| crystal | symmetry | system | theory | electronic DOS in a window of about ±0.4 eV centered on the Fermi energy [states/eV per atom] |
|---|---|---|---|---|
| rhombohedral Al4 C6 Hf2 Zr1 | R-3m | neutral hydrogen interstitial defect (H<sub>i</sub>), cell size N<sub>atoms</sub> = 52 | PBEsol | 0.104 |